Computed values

| Crystal | Space group | Theory | Result |
|---|---|---|---|
| Rb₂BaMnI₆ | R3̄ | r2SCAN+U+rVV10 | I 5p orbital occupancy per atom 5.7; occupied I 5p band centre relative to the VBM -1.04 eV |
| NiRhZnGe | I4̄m2 | r²SCAN | Ge 4s orbital occupancy per atom 1.5; mean energy of the filled germanium 4s states measured from the Fermi level -10.15 eV; Ge 4p orbital occupancy per atom 3.2; mean energy of the filled germanium 4p states measured from the Fermi level -4.93 eV |
| MgZr6Zn23 | Fm-3m | r²SCAN | Zr 4d orbital occupancy per atom 3.9; mean energy of the filled zirconium 4d states measured from the Fermi level -1.85 eV; Zn 3d orbital occupancy per atom 10; mean energy of the filled zinc 3d states measured from the Fermi level -7.56 eV |
| KGe₂V₃O₉ | P6₃/mmc | r2SCAN+U | V 3d orbital occupancy per atom 3.1; occupied V 3d band centre relative to the VBM -2.46 eV; O 2p orbital occupancy per atom 5.0; occupied O 2p band centre relative to the VBM -4.58 eV |
| AgGa3Al | Pmma | r²SCAN | Ag 4d orbital occupancy per atom 9.7; mean energy of the filled silver 4d states measured from the Fermi level -5.30 eV; Ga 4s orbital occupancy per atom 1.2; mean energy of the filled gallium 4s states measured from the Fermi level -6.08 eV; Ga 4p orbital occupancy per atom 2.1; mean energy of the filled gallium 4p states measured from the Fermi level -3.79 eV |
| Ba₂CuRuO₆ | I4/mmm | r2SCAN+U | O 2p orbital occupancy per atom 5.1; mean energy of the filled oxygen 2p states measured from the Fermi level -2.73 eV |
| Pd4Au5Ga | C2/m | r²SCAN | Ga 4p orbital occupancy per atom 2.1; mean energy of the filled gallium 4p states measured from the Fermi level -4.20 eV |
| ScZn4Ga | P6/mmm | r²SCAN | Sc 3d orbital occupancy per atom 2.5; mean energy of the filled scandium 3d states measured from the Fermi level -1.99 eV; Zn 3d orbital occupancy per atom 10; mean energy of the filled zinc 3d states measured from the Fermi level -7.70 eV; Ga 4s orbital occupancy per atom 1.6; mean energy of the filled gallium 4s states measured from the Fermi level -6.50 eV |